Computed values

Crystal, Symmetry, Method, Remark, Result
MnTa4P, "P4/mcc, No. 124", GGA-PBEsol, -, unit-cell volume (Z = 2) 186.2 Å³
Mo2SeS3, "Cm, No. 8", PBE+D3(BJ), -, unit-cell volume 428.5 Å³; number of formula units Z 4
Ag2SiS3, "Cmc2_1, No. 36", HSE, -, unit-cell volume 520.3 Å³; number of formula units Z 4; volume per atom 21.68 Å³
Ga2ZnON2, "P3m1, No. 156", HSE, -, unit-cell volume 138.7 Å³; number of formula units Z 2
In2PtPd, "Immm, No. 71", r²SCAN, -, unit-cell volume (Z = 2) 140.3 Å³
Ca4AsTe2Cl, "I4/mmm, No. 139", GGA-PBEsol, -, unit-cell volume 460.2 Å³; number of formula units Z 2; volume per atom 28.76 Å³
MgHo2Ge2, "P4/mbm, No. 127", r²SCAN, -, unit-cell volume (10 atoms) 218.5 Å³
Al5GaN3As3, "P3m1, No. 156", r²SCAN, -, unit-cell volume 191.1 Å³; number of atoms in the cell 12
RhAl2, "P4/mmm, No. 123", PET-OMat-S (machine-learned potential), -, unit-cell volume 50.85 Å³; number of formula units Z 1; volume per atom 16.95 Å³
CdCl2, "R-3m, No. 166", B3LYP, it relaxed far from the starting structure, unit-cell volume (hexagonal axes) 360.5 Å³; number of atoms in the cell 9
Cd3AuCa, "I4mm, No. 107", r²SCAN, -, unit-cell volume (10 atoms) 239.2 Å³
CrAlFeO4, "P4_122, No. 91", r²SCAN, -, unit-cell volume 280.3 Å³; number of formula units Z 4
Fe2CoSn3, Cmmm, r²SCAN, -, unit-cell volume 219.4 Å³; number of atoms in the cell 12; volume per atom 18.28 Å³
AgBiTeO6, P-31c, r²SCAN, -, unit-cell volume (18 atoms) 255.8 Å³
ordered RhAsTe0.5Se0.5, "P2_1, No. 4", SCAN0, -, unit-cell volume (12 atoms) 217.6 Å³
SnSeS, P2/m, r²SCAN, -, unit-cell volume (6 atoms) 153.9 Å³
AlIn2Au8, "C2/m, No. 12", r²SCAN, -, unit-cell volume 423.1 Å³; number of formula units Z 2
Al3InAsP3, "R3m, No. 160", r²SCAN, -, unit-cell volume (hexagonal axes) 536.6 Å³; number of formula units Z 3
ZrBi2O5, "P2_1/c, No. 14", r²SCAN+rVV10, -, unit-cell volume (Z = 8) 952.3 Å³
ThBe4O6, "I-42m, No. 121", r²SCAN, -, unit-cell volume (22 atoms) 199.3 Å³
Al2PAs, P3m1, GGA-PBE, -, unit-cell volume 88.61 Å³; number of formula units Z 1
CdRh2Ge, "Fm-3m, No. 225", r²SCAN, -, unit-cell volume (Z = 4) 240.0 Å³; volume per atom 15.00 Å³
Sc3B5O12, "Pmna, No. 53", r²SCAN, -, unit-cell volume (Z = 4) 673.6 Å³
NaLuPb, P63/mmc, r²SCAN, -, unit-cell volume (Z = 2) 157.9 Å³; volume per atom 26.32 Å³